Calculated properties

- Cs2CdZnCl6 (cesium cadmium zinc chloride) (Fm-3m, no. 225): r2SCAN+rVV10 cell volume 1056 Å³, number of formula units Z 4, volume per atom 26.39 Å³
- antiperovskite Li3OBr (Pm-3m): PBEsol cell volume 60.84 Å³, number of atoms in the cell 5, volume per atom 12.17 Å³